| Crystal | Space group | Functional | Result |
|---|---|---|---|
| ZrTe2 (zirconium(IV) telluride) | No. 227 | mBEEF | unit-cell volume 1587 Å³; number of atoms in the cell 48 |
| Ce2 Hf1 N5 Nb1 | No. 36 | r²SCAN | unit-cell volume (Z = 4) 496.1 Å³; volume per atom 13.78 Å³ |
| Ni4 Sn4 Y3 | No. 71 | PBEsol | unit-cell volume 420.6 Å³; number of formula units Z 2 |
| Pb2 Te3 | No. 166 | rVV10 | unit-cell volume (hexagonal axes) 530.2 Å³; number of atoms in the cell 15; volume per atom 35.35 Å³ |